| Crystal | Space group | System | Method | Result | experiment |
|---|---|---|---|---|---|
| AlCTi2 MAX phase | - | -1% strain applied along the [0001] axis | PBEsol+DMFT | γ_el 3.372 mJ/(mol K²) | unstrained AlCTi2 (MAX phase, P63/mmc): Sommerfeld coefficient 4.6 mJ/(mol K²) (low-temperature heat capacity) |
| Ta2W3TiC6 | P4mm | - | PBEsol+DMFT | γ_el 10.98 mJ/(mol K²) | - |
| CuLa2Pt3Sn4 | P-4m2 | - | r²SCAN | energy above the convex hull 13 meV/atom; E_coh per atom 5.06 eV per atom; D(E_F) 0.41 per eV per atom; band-structure Sommerfeld coefficient γ_band 9.7 mJ/(mol K²); calculated density 10.36 g/cc; DFT+SOC formation energy -0.862 eV per atom | - |
| WGe2 (tungsten digermanide) | Pnma | - | r²SCAN | 300 K volume 15.85 Å³/atom; ρ(300 K) 11.49 g/cc; static-lattice bulk modulus 183 GPa; bulk modulus K at T = 0 K 181 GPa; bulk modulus K at T = 300 K 177 GPa; isobaric heat capacity at 300 K 70.5 J/(mol K) | WGe2 (MoSi2 type, I4/mmm): density 12.1 g/cm³ (X-ray density, Ge-rich limit of homogeneity range, X-ray powder diffraction) |
| TaAu | Pmmn | - | GGA-PBEsol | lowest ω_opt(Γ) (< 0 if imaginary) 103.6 1/cm; mean coefficient of linear thermal expansion at T = 300 K 8.068 ppm/K; mean Gruneisen parameter ⟨γ⟩ (300 K) 2.215; C_p at 300 K 49.96 J/(mol K); entropy S at T = 298.15 K 82.06 J/(mol K) | - |
| C2Sc2W | C2/c | - | PBEsol+DMFT at 600 K with a fixed double counting | proportion of states on the magnetic ions at the poorer edge of the DMFT band gap, defined as 0 if the gap is absent or set by a broad band 0.00 %; electronic heat capacity coefficient by DMFT 4.975 mJ/(mol K²) | - |
| CrRu2 | C2/m | (001)-oriented surface, slab thickness = 6.0 Å | PBEsol+DMFT | γ_el 27.120 mJ/(mol K²) | - |
| Ag2NSr4 | I4/mmm | - | r²SCAN | energy above the convex hull 80 meV/atom; E_coh per atom 2.91 eV per atom; D(E_F) 0.44 per eV per atom; band-structure Sommerfeld coefficient γ_band 7.35 mJ/(mol K²); calculated density 4.48 g/cc | - |
| CHfIn7O32V7 | Cm | - | a learned potential, harmonic, at constant volume, without any electrons' part, on a structure that the potential relaxed and DFT didn't | constant-volume heat capacity C_V at 298 K (MLIP, harmonic approximation) 859 J/(mol K) | - |
| TiAg3Zn4 | P4/mmm | - | r²SCAN | energy above the convex hull 43 meV/atom; E_coh per atom 2.49 eV per atom; D(E_F) 0.32 per eV per atom; band-structure Sommerfeld coefficient γ_band 6.08 mJ/(mol K²); calculated density 8.47 g/cc | - |
| CsCl-type cobalt monosilicide (CoSi) | Pm-3m | +1% strain applied along the [111] axis | PBEsol+DMFT | γ_el 6.486 mJ/(mol K²) | unstrained CoSi (P213): Sommerfeld coefficient 1.3 mJ/(mol K²) |
| Co2La2Mg | Cmmm | -1.2% strain applied along the [001] axis | PBEsol+DMFT | γ_el 19.370 mJ/(mol K²) | - |
| FeHfO6Sb | P42nm | - | r2SCAN+U | C_v(50 K) 20.7 J/(mol K); C_v(100 K) 63.0 J/(mol K); C_v(200 K) 130.5 J/(mol K); C_v(298 K) 168.3 J/(mol K); C_v(600 K) 207.0 J/(mol K); C_v(1000 K) 217.8 J/(mol K) | - |
| Ba5Bi2Sb | Pbam | - | r2SCAN+rVV10 | energy above the convex hull 31 meV/atom; E_coh per atom 3.54 eV per atom; D(E_F) 0.09 per eV per atom; band-structure Sommerfeld coefficient γ_band 1.76 mJ/(mol K²); calculated density 5.79 g/cc; DFT+SOC formation energy -1.148 eV per atom | - |
| WCo5 | Amm2 | - | PBEsol+DMFT | γ_el 50.058 mJ/(mol K²) | - |
| AgRu | Pm-3m | - | PBEsol+DMFT | γ_el 10.272 mJ/(mol K²) | - |